DFT results

Formula; Space group; Functional; Result
Mg2SnGeN4; Pmn2_1; HSE06; "unit cell volume 202.8 Å³; number of formula units Z 2"
Hf2TaC3; I4/mmm; r²SCAN+SOC; unit cell volume (Z = 2) 143.3 Å³
half-Heusler LiGaSi; -; AM05; "unit cell volume 202.3 Å³; number of formula units Z 4"
V3In2N; P4_132; PBEsol; "unit-cell volume 326.2 Å³; number of formula units Z 4"
HfS2Br2; P-1; r²SCAN+D3(BJ); "unit cell volume 260.4 Å³; number of formula units Z 2"
SnPbSi2Ge4; Fmm2; PBEsol; "cell volume V 813.3 Å³; number of formula units Z 4"
BaLaScO4; P21; r2SCAN; "unit cell volume 220.2 Å³; number of formula units Z 2; volume per atom 15.73 Å³"
Zn2GaIn3O8; R-3m; PBEsol; volume of the unit cell (hexagonal axes, 42 atoms) 510.5 Å³
Mg2Hf3O8; P4_332; r2SCAN; "cell volume 666.6 Å³; number of formula units Z 4"
Sc8Ru2ZnCd; I4/mmm; PBEsol; conventional cell volume (24 atoms) 483.4 Å³
Ti2CAs; R-3m; LDA; "conventional cell volume (hexagonal axes, Z = 3) 153.0 Å³; volume per atom 12.75 Å³"
K2Mg2O3; P2_1/c; r2SCAN; "volume of the unit cell 209.9 Å³; number of atoms in the cell 14; volume per atom 14.99 Å³"